Calculated properties

r2SCAN meta-GGA gives HfTi2Ni2Pd2As4 (Pm) a plasma frequency of 0.74 eV, an rms band velocity at the Fermi level of 1.72 ×10⁵ m/s, an electrical resistivity times electron MFP of 167 ×10⁻¹⁶ Ω m², a lowest plasma frequency ω_p of 0.54 eV, an ω_p,max of 0.96 eV and a ρλ along the most favorable axis of 106 ×10⁻¹⁶ Ω m².

r2SCAN meta-GGA gives cubic KYB₁₂ (No. 225) a plasma frequency of 1.60 eV, an rms band velocity at the Fermi level of 4.58 ×10⁵ m/s and an electrical resistivity times electron MFP of 93.2 ×10⁻¹⁶ Ω m².

r2SCAN meta-GGA predicts that rhombohedral Sr₂Cu₁₆Zn (No. 160) has a plasma frequency of 4.38 eV, an rms band velocity at the Fermi level of 5.94 ×10⁵ m/s, an electrical resistivity times electron MFP of 16.5 ×10⁻¹⁶ Ω m², a lowest plasma frequency ω_p of 4.09 eV, an ω_p,max of 4.91 eV and a ρλ along the most favorable axis of 14.1 ×10⁻¹⁶ Ω m².

r2SCAN meta-GGA predicts that orthorhombic MnCoPt₃ (No. 63) has a plasma frequency of 5.45 eV, an rms band velocity at the Fermi level of 5.72 ×10⁵ m/s, an electrical resistivity times electron MFP of 10.4 ×10⁻¹⁶ Ω m², a lowest plasma frequency ω_p of 2.44 eV, an ω_p,max of 6.48 eV and a ρλ along the most favorable axis of 7.51 ×10⁻¹⁶ Ω m².